Calculated properties

[r²SCAN] Ca2O12Sc6Sr (P-3): energy above hull (E_hull) = 30 meV/atom, atomization energy per atom = 6.70 eV per atom, density = 4.11 g/cm³